{"formula": "CaPb15Se16", "sg": "Im-3m", "xc": "r²SCAN+rVV10", "bulk modulus [GPa]": 54}
{"formula": "monoclinic ThSO7Te", "sg": "No. 14", "xc": "r²SCAN+rVV10", "bulk modulus [GPa]": 57}
{"formula": "cubic GaAgYCa", "sg": "No. 216", "xc": "DFT (PBEsol)", "bulk modulus [GPa]": 59}
{"formula": "trigonal Ga3AgSc2", "sg": "No. 156", "xc": "DFT (r2SCAN)", "bulk modulus [GPa]": 89}
{"formula": "orthorhombic Al5InPAs5", "sg": "No. 25", "xc": "DFT (PBEsol)", "bulk modulus [GPa]": 72}
{"formula": "orthorhombic Rb2S3", "sg": "No. 36", "xc": "r²SCAN+rVV10", "bulk modulus [GPa]": 19}
{"formula": "Zr4RhAl", "sg": "I422", "xc": "DFT (r2SCAN)", "bulk modulus [GPa]": 121}
{"formula": "tetragonal ZnRh4Sr2Sb3", "sg": "No. 115", "xc": "DFT (r2SCAN)", "bulk modulus [GPa]": 105}
{"formula": "monoclinic NiP4O11", "sg": "No. 14", "xc": "r²SCAN+U", "bulk modulus [GPa]": 36}
{"formula": "tetragonal In2ZnGeN4", "sg": "No. 121", "xc": "DFT (LDA)", "bulk modulus [GPa]": 159}
{"formula": "FeRh4CuIn2", "sg": "P4/mmm", "xc": "DFT (r2SCAN)", "bulk modulus [GPa]": 189}
{"formula": "orthorhombic SnCrZnSe4", "sg": "No. 74", "xc": "DFT (r2SCAN)", "bulk modulus [GPa]": 65}